Simulation summary

orthorhombic Na7NbP4 (Pmn2_1) by r2SCAN → energy above the ground-state hull 0.0 meV per atom, atomization energy per atom 2.92 eV atom⁻¹, ρ 2.36 g/cm3
RbInMo2O8 (Pnma) by r2SCAN → energy above the ground-state hull 0.0 meV per atom, atomization energy per atom 5.24 eV atom⁻¹, ρ 4.31 g/cm3
triclinic Cu7V6O19 (P-1) by r2SCAN+U → energy above the ground-state hull 0.0 meV per atom, ρ 5.11 g/cm3
monoclinic SrCa3Mn4O12 (Pm) by r2SCAN+U → energy above the ground-state hull 30 meV per atom, ρ 4.90 g/cm3
monoclinic MnPaNpO6 (P2_1/c) by r2SCAN+U → energy above the ground-state hull 123 meV per atom, ρ 8.12 g/cm3
monoclinic SrBiFeO4 (P2_1/m) by r2SCAN+U → energy above the ground-state hull 107 meV per atom, ρ 5.84 g/cm3, formation energy with SOC -1.887 eV atom⁻¹
orthorhombic Cs2Bi2MnS5 (Pnma) by r2SCAN+rVV10 → energy above the ground-state hull 1 meV per atom, atomization energy per atom 3.54 eV atom⁻¹, ρ 5.01 g/cm3, formation energy with SOC -0.918 eV atom⁻¹
triclinic C7H12Cl2O (P-1) by r2SCAN+rVV10 → energy above the ground-state hull 129 meV per atom, atomization energy per atom 4.24 eV atom⁻¹, ρ 1.42 g/cm3
monoclinic Cs2Rb3TlF6 (C2/m) by r2SCAN → energy above the ground-state hull 20 meV per atom, atomization energy per atom 3.60 eV atom⁻¹, ρ 4.89 g/cm3, formation energy with SOC -2.669 eV atom⁻¹
tetragonal Ta4Pt5Sn5 (I-4) by r2SCAN → energy above the ground-state hull 0.0 meV per atom, atomization energy per atom 6.03 eV atom⁻¹, ρ 12.67 g/cm3, formation energy with SOC -0.571 eV atom⁻¹
monoclinic Cu2HfTe2S (C2/m) by r2SCAN → energy above the ground-state hull 53 meV per atom, atomization energy per atom 4.30 eV atom⁻¹, ρ 6.90 g/cm3, formation energy with SOC -0.689 eV atom⁻¹
monoclinic K2UPuS6 (P2_1/c) by r2SCAN+rVV10 → energy above the ground-state hull 93 meV per atom, atomization energy per atom 4.54 eV atom⁻¹, ρ 4.71 g/cm3, formation energy with SOC -1.564 eV atom⁻¹